Simulation summary

CaSrBr4 (R-3m, no. 166) by PET-MAD-S 1.6 (machine-learned potential) → volume of the conventional unit cell (hexagonal axes) 574.8 Å³, number of atoms in the cell 18, volume per atom 31.93 Å³
Sn6Pb2Se7S (Cm, no. 8) by PBEsol → unit-cell volume (32 atoms) 824.1 Å³
ZnCaO2 (Pnma, no. 62) by r²SCAN+D3(BJ)-ATM → volume of the conventional unit cell (16 atoms) 188.1 Å³, volume per atom 11.76 Å³
Hg4SeTe3 (R-3m) by PBEsol → unit cell volume (hexagonal axes) 624.6 Å³, number of formula units Z 3
Li2VTe2 (R-3m) by HSE06+D3 → cell volume (hexagonal axes) 310.9 Å³, number of formula units Z 3
MoCrC2 (P4/mmm, no. 123) by PBE → volume of the conventional unit cell (4 atoms) 38.98 Å³
NiSiO3 (R3c, no. 161) by PBEsol → unit-cell volume (hexagonal axes) 251.1 Å³, number of atoms in the cell 30
double perovskite WCdBa2O6 (Fm-3m, no. 225) by BEEF-vdW → cell volume V (Z = 4) 609.7 Å³
beta-GaO(OH) (Pmn21) by r2SCAN → cell volume 63.04 Å³, number of formula units Z 2
Pb2RaP2 (R-3m, no. 166) by r2SCAN → conventional cell volume (hexagonal axes) 476.2 Å³, number of atoms in the cell 15, volume per atom 31.75 Å³
K3Na2I5 (Immm) by r²SCAN+rVV10 → volume of the conventional unit cell 778.2 Å³, number of formula units Z 2
Al3RuHf2 (P63/mmc, no. 194) by r2SCAN → cell volume V 200.2 Å³, number of atoms in the cell 12
Al2O3 (R-3, no. 148) by r2SCAN → unit cell volume (hexagonal axes) 267.2 Å³, number of atoms in the cell 30, volume per atom 8.908 Å³
B2CV6 (R-3, no. 148) by PET-MAD-S 1.6 (machine-learned potential) → unit-cell volume (hexagonal axes) 301.6 Å³, number of formula units Z 3, volume per atom 11.17 Å³
ZrHfS4 (P-4m2, no. 115) by PBEsol → conventional cell volume 119.4 Å³, number of atoms in the cell 6
BeNaBN2 (Fmmm, no. 69) by r2SCAN → unit cell volume 405.6 Å³, number of formula units Z 8
TaZrC2 (P4/mmm, no. 123) by PBEsol → unit-cell volume 46.99 Å³, number of atoms in the cell 4, volume per atom 11.75 Å³
InCd2C (Cmcm, no. 63) by PBE → unit cell volume 350.3 Å³, number of formula units Z 4, volume per atom 21.90 Å³
PdNa2C2 (P4/mmm, no. 123) by r2SCAN → unit cell volume 72.90 Å³, number of atoms in the cell 5, volume per atom 14.58 Å³
GdSi (Pnma, no. 62) by optB88-vdW → cell volume V 179.1 Å³, number of formula units Z 4, volume per atom 22.39 Å³
NaCaBi (Pnma) by r2SCAN → unit cell volume (Z = 4) 396.6 Å³
In3AgAu2Y2Ca (Imm2, no. 44) by PBEsol → conventional cell volume 805.6 Å³, number of formula units Z 4
CsBrI2 (R-3m, no. 166) by vdW-DF-cx → volume of the conventional unit cell (hexagonal axes, Z = 3) 505.9 Å³, volume per atom 42.16 Å³
SrH4O3 (Pmc21, no. 26) by PET-OMat-S+D3(BJ) (machine-learned potential) → conventional cell volume (16 atoms) 149.7 Å³